First-principles data

| crystal | space group | theory | result |
|---|---|---|---|
| MnV4O5 | R-3m | r²SCAN+U | cell volume (hexagonal axes) 307.8 Å³; number of atoms in the cell 30 |
| CoTe | P4/nmm | r²SCAN+rVV10 | cell volume (4 atoms) 83.09 Å³ |
| CdInGaTe4 | I-4 | HSE06+D3 | unit cell volume 444.4 Å³; number of formula units Z 2; volume per atom 31.74 Å³ |
| Cs4PdPtH4 | Cmmm | r2SCAN | unit cell volume (20 atoms) 533.6 Å³; volume per atom 26.68 Å³ |
| B2 LuZn | Pm-3m | PET-OMat-S (machine-learned potential) | cell volume (Z = 1) 42.63 Å³; volume per atom 21.32 Å³ |
| Al2Pb | Fm-3m | PET-OMat-S (machine-learned potential) | unit cell volume 331.0 Å³; number of formula units Z 4 |
| Au4Ag | R-3m | PBE | volume of the conventional unit cell (hexagonal axes) 268.4 Å³; number of formula units Z 3 |
| CoSnO4 | Pnma | r²SCAN+U+rVV10 | volume of the unit cell 255.1 Å³; number of atoms in the cell 24; volume per atom 10.63 Å³ |
| La2Fe2B2C | C2/m | r2SCAN | unit cell volume 215.5 Å³; number of atoms in the cell 14 |
| Li2Cd2PAs | R3m | LDA | conventional cell volume (hexagonal axes, 18 atoms) 338.4 Å³ |
| MnHgSeTe | Cm | HISS | unit-cell volume (16 atoms) 486.8 Å³ |
| AuCu3-type YTl3 | Pm-3m | r2SCAN | volume of the unit cell 105.9 Å³; number of atoms in the cell 4 |